{"formula": "monoclinic hafnium oxide", "sg": "P2₁/c", "case": "magnesium substituting for hafnium paired with a fluorine interstitial", "xc": "PBE0", "remark": "Mg_Hf–F_i(-1) can rearrange into a lower defect; Mg_Hf–F_i can rearrange into a lower defect; F_i can rearrange into a lower defect", "pairing energy for Mg_Hf[0] + Fᵢ[-1] → (Mg_Hf–Fᵢ)[-1] (positive if bound) [eV]": 1.62}
{"formula": "Mg₃NF₃(1 0 0) surface", "sg": "Pm3̄m", "case": "outermost layer MgF₂, subsurface Mg₂NF, from the bulk band edges", "xc": "HSE06", "E_vac − E_CBM [eV]": -0.12}
{"formula": "SrAl₂P₂", "sg": "R3̄m", "xc": "PET-OMat-S (machine-learned potential)", "lowest zone-centre optic mode frequency (negative when imaginary) [cm-1]": 117.2}
{"formula": "Ca2Pd3AuAs4", "sg": "P-4m2", "case": "neutral As vacancy (site 2 of 3), 40-atom cell, from the pure elements", "xc": "r2SCAN", "formation enthalpy [eV]": 0.87}
{"formula": "Ge₃SeS₂", "sg": "P2₁/m", "case": "terbium substituting for germanium, Wyckoff 2e, fractional coordinates (0.12, 0.25, 0.15), defect formation energy minimized over allowed chemical potentials", "xc": "r2SCAN+rVV10 with HSE06 band edges", "formation energy for E_F in the middle of the band gap [eV]": 1.14}
{"formula": "ScAlN2", "sg": "I41/amd", "case": "at 12 GPa", "xc": "r2SCAN", "lowest zone-centre optic mode frequency (negative when imaginary) [cm-1]": 192.6}
{"formula": "Ca₂Cu₃Si", "sg": "R3̄m", "xc": "LDA", "formation energy from the elements [eV/atom]": -0.26}
{"formula": "ScV2Ni9", "sg": "P4/mmm", "xc": "r2SCAN + SOC", "μ_orb of V (spins ∥ c) [μ_B]": -0.010, "μ_orb of V (spins ∥ a) [μ_B]": -0.007}
{"formula": "Ag₅Sb", "sg": "P6̄2m", "xc": "r2SCAN", "L*": 86, "CIELAB a*": -4, "CIE 1976 b* coordinate": 2, "C*_ab": 5}
{"formula": "SrPdSbO6", "sg": "P312", "xc": "r2SCAN", "formation energy from the elements [eV/atom]": -1.49}
{"formula": "Ti₂VRu₃", "sg": "P4/mmm", "xc": "r2SCAN", "imaginary part of the interband dielectric function at 0.5 eV": 35, "imaginary part of the interband dielectric function at 0.75 eV": 48, "imaginary part of the interband dielectric function at 1 eV": 42, "imaginary part of the interband dielectric function at 1.25 eV": 29, "imaginary part of the interband dielectric function at 1.5 eV": 27, "imaginary part of the interband dielectric function at 2 eV": 38}
{"formula": "ordered Rb₀.₂₅K₀.₇₅H", "sg": "I4/mmm", "xc": "r2SCAN", "formation energy from the elements [eV/atom]": -0.28}
{"formula": "Co₃Fe₃Cu₂", "sg": "Cmmm", "xc": "PBEsol", "lowest zone-centre optic mode frequency (negative when imaginary) [cm-1]": 125.8}
{"formula": "platinum monoboride", "sg": "R3̄m", "xc": "r2SCAN+D4", "theoretical density [g/cm^3]": 14.84, "energy relative to the most stable decomposition products [meV per atom]": 14, "total density of states (TDOS) at E_F [per eV per atom]": 0.17, "expt.": "PtB (hexagonal, P63/mmc): density 17.25 g/cm³ (theoretical density from lattice)"}
{"formula": "magnesium chromate(0 1 1) surface", "sg": "Cmcm", "case": "non-spin-polarized", "xc": "r2SCAN+rVV10", "E_vac − E_VBM [eV]": 7.85}
{"formula": "Cu₃Ti₃S₈", "sg": "R3̄m", "xc": "r2SCAN", "rigidity modulus [GPa]": 28.2, "Young's modulus E [GPa]": 76.9, "negative ratio of transverse to axial strain": 0.37, "theoretical density [g/cm^3]": 3.97, "bulk modulus under hydrostatic loading [GPa]": 95.3, "A^U": 1.9}